With r²SCAN, we obtain for LiRhHg [#107] a magnetic moment per formula unit of 0.00 μB.
Calculations on Fe2Co9Cu [P4/mmm] with r²SCAN (remark: another spin order may be lower) yield a magnetic moment per formula unit of 21.85 μB.
Calculations on Rb2NiI6 [#225] with r²SCAN+rVV10 yield a total spin moment of 0.19 μB per formula unit.
With r²SCAN, we obtain for LiMn3Co4O12 [#204] (remark: another spin order may be lower) a net magnetic moment of 17.92 μB/formula unit.
With BEEF-vdW, we obtain for Ti3VSe8 [#164] (remark: another spin order may be lower) a net moment per formula unit of 1.04 μB.
With r²SCAN, we obtain for Ti3N4H [#8] a magnetic moment per formula unit of 0.00 μB.
With r²SCAN, we obtain for Ti3V2Co3 [#71] (remark: another spin order may be lower) a magnetic moment per formula unit of 2.50 μB.
Calculations on CsMoTeO6 [C2] with r²SCAN yield a magnetic moment of 0.00 μB per formula unit.